B2 MgSc (space group Pm-3m) | PBE | conventional cell volume (2 atoms): 46.48 Å³
YInTe2 (space group R-3m) | r²SCAN | conventional cell volume (hexagonal axes): 409.1 Å³ | number of formula units Z: 3
LaNi (space group Cmcm) | vdW-DF-cx | conventional cell volume (8 atoms): 174.9 Å³ | volume per atom: 21.86 Å³
TiMo (space group Cmmm) | LDA | conventional cell volume (4 atoms): 59.93 Å³
CsKPdBr4 (space group I-4m2) | HSE06 | conventional cell volume (Z = 2): 567.4 Å³
In5GaAl2P6As2 (space group Cm) | PBE | conventional cell volume: 798.1 Å³ | number of atoms in the cell: 32
Ti2ReMoS8 (space group P3m1) | PBE+D3(BJ) | conventional cell volume (Z = 1): 212.5 Å³
Sr2AlVO6 (space group Fm-3m) | OFR2 | conventional cell volume (Z = 4): 435.8 Å³
Y3PdGa2 (space group P4/mmm) | PBEsol | conventional cell volume: 129.4 Å³ | number of formula units Z: 1 | volume per atom: 21.57 Å³
Cu3AlAs2 (space group Pmm2) | r²SCAN+rVV10 | conventional cell volume: 1271 Å³ | number of formula units Z: 13 | volume per atom: 16.29 Å³
tetragonal HfO2 | PBE | conventional cell volume (Z = 2): 66.25 Å³
Sn3GeSe4 (space group P4/mmm) | SG4 | conventional cell volume: 198.3 Å³ | number of formula units Z: 1 | volume per atom: 24.78 Å³